Simulation summary

According to DFT-r2SCAN, the C_N + N_C antisite pair in Sc$_{6}$CN$_{2}$ [C2/m] (charge: 0) has a site-exchange energy for two neighboring atoms of -0.08 eV. According to r2SCAN+rVV10, CsTl(SH)2 [I4/m] has an electron band mass of 0.33 m_0. At the DFT-r2SCAN level, Zr$_{3}$Pt$_{3}$ZnIn$_{2}$ [Amm2] shows an elastic modulus c$_{44}$ of 73.4 GPa, an elastic modulus c$_{55}$ of 77.5 GPa and an elastic modulus c$_{66}$ of 72.1 GPa. According to DFT-r2SCAN, Dy$_{3}$Cu$_{3}$Sb$_{4}$ [I$\bar{4}$3d] has a bulk modulus K of 84 GPa. At the vdW-DF-cx level, the (110) face of Y$_{5}$PtTe$_{4}$ [I4/mmm] (slab thickness = 8.9 Å) shows a density of electronic states g(E) within roughly 0.2 eV on either side of the Fermi level of 0.714 states/eV per atom. At the DFT-r2SCAN level, In2Al5N6As [R3m] shows an enthalpy of formation of -0.87 eV per atom. According to PBEsol+DMFT, the (110) face of TaPd [P4/nmm] (slab thickness = 7.0 Å) has a highest long-lived on-site d-electron moment in the paramagnetic (PM) phase of 0.011 Bohr magnetons, a maximum instantaneous local moment of a d shell of 0.836 Bohr magnetons and a mass enhancement m*/m of 1.009. At the DFT-r2SCAN level, D022 VNi3 [I4/mmm] shows an average phonon frequency of the V atoms of 225 cm-1 and an average phonon frequency of the Ni atoms of 208 cm-1. At the r2SCAN with HSE06 band edges level, In vacancy in MgZrIrIn [F-43m] (in the growth that favours it most) shows a formation energy in the 0 charge state with the Fermi level at the valence band maximum of 1.93 eV, a formation energy in the -1 charge state with the Fermi level at the valence band maximum of 1.94 eV, a formation energy in the -2 charge state with the Fermi level at the valence band maximum of 1.97 eV and a formation energy in the -3 charge state with the Fermi level at the valence band maximum of 2.04 eV. At the r2SCAN+rVV10 level, an YGe (001)/MgO (100) junction (remark: this method failed a lab check: work of separation) shows an interfacial work of separation of 0.651 J/m^2. At the DFT-r2SCAN level, Sc$_{3}$Sb$_{2}$S [P$\bar{3}$m1] shows a bulk modulus K of 78 GPa. According to DFT-HSE06, Ag$_{2}$WSe$_{4}$ [I$\bar{4}$2m] has a calculated smallest direct gap of 2.011 eV and a harmonic mean of the directional hole effective masses of 0.660 m_0. At the r2SCAN+rVV10 level, a-B$_{0.69}$Mg$_{0.21}$Si$_{0.1}$O$_{1.45}$ (remark: a learned potential made the glass) shows a specific heat capacity in the harmonic approximation at 500 K of 1.17 J/g·K and a specific heat capacity in the harmonic approximation at 600 K of 1.26 J/g·K. According to r2SCAN+rVV10, Ca$_{3}$HoSb$_{3}$ [Cc] has an energy offset between the first and second valence bands of 0.00 eV. At the r2SCAN with HSE06 band edges level, a Sc-on-W antisite defect (ScW) in ScWN$_{3}$ [P2$_{1}$/m] (in equilibrium with the competing phases the host would decompose into) (remark: further charges may be stable) shows a formation energy in the -3 charge state with the Fermi level at the valence band maximum of 8.43 eV. At the DFT-PBEsol level, LaCrCl2F4 [I4/mmm] (+1% biaxial strain in the (001) plane) shows a lattice strain perpendicular to the (001) planes of -0.181 %. According to DFT-r2SCAN, Ba$_{4}$Pd$_{3}$O$_{9}$ [P1] has an E above hull of 0.0 meV atom⁻¹, a cohesive energy (E$_{coh}$) of 4.77 eV per atom and a density ρ of 6.73 g/cm^3. According to r2SCAN+rVV10, Pnma PtSi(101) on P63/m PrBr3(10-10) has a shortest interatomic distance across the interface of 2.59 Å and an interface dipole of 0.55 eV. At the DFT-HSE06 level, TmYCr$_{2}$O$_{8}$ [F222] (remark: 4f moments left out) shows a maximum magnitude of the atomic-sphere moment μ(Cr) of 0.79 Bohr magnetons. At the DFT-r2SCAN level, LiBSe$_{2}$ [I$\bar{4}$2d] shows a r2SCAN gap without SOC of 2.42 eV. At the r2SCAN+rVV10 level, PtSnS$_{4}$ [C2/m] (calculated at 300 K) shows a 50% quantile of the κ$_{L}$-weighted phonon frequency distribution for a 100 nm grain size of 86 cm-1 and a 90% quantile of the κ$_{L}$-weighted phonon frequency distribution for a 100 nm grain size of 141 cm-1. At the DFT-r2SCAN level, Sc$_{4}$Ni$_{2}$InSi$_{4}$ [C2/m] shows a V$_{zz}$ at the Ni nucleus of -1.14 ×10²¹ V/m², a Ni-site field-gradient asymmetry parameter of 0.92, an absolute value of eQV_zz/h at the nickel nucleus of 4.46 MHz, a Ni NQR frequency ν$_{NQR}$ (highest line) of 2.52 MHz, a V$_{zz}$ at the In nucleus of -4.01 ×10²¹ V/m² and an In-site field-gradient asymmetry parameter of 0.79. According to r2SCAN+U, BaMoF6 [R-3] has a volume of 17.7 Å³ per atom. At the DFT-r2SCAN level, Y$_{2}$MgSnN [P4/mmm] shows an Y 4d orbital occupancy per atom of 2.0, a mean energy of the filled yttrium 4d states measured from the Fermi level of -3.07 eV, a Sn 5s orbital occupancy per atom of 1.4, a mean energy of the filled tin 5s states measured from the Fermi level of -8.27 eV, a Sn 5p orbital occupancy per atom of 3.4 and a mean energy of the filled tin 5p states measured from the Fermi level of -2.80 eV.